Calculated properties

| crystal | space group | theory | result |
|---|---|---|---|
| tetragonal HfNbTi2N4 | I4/mmm | N12 | cell volume (16 atoms) 161.1 Å³; volume per atom 10.07 Å³ |
| monoclinic CdMnSe2 | C2/m | PET-OMat-S (machine-learned potential) | unit-cell volume 177.1 Å³; number of atoms in the cell 8; volume per atom 22.14 Å³ |
| LiAgZnSiSe3Te | P1 | DFT (PBEsol) | volume of the unit cell 192.0 Å³; number of atoms in the cell 8 |
| orthorhombic HfPb2GeO8 | Cmm2 | DFT (r2SCAN) | conventional cell volume 297.2 Å³; number of formula units Z 2 |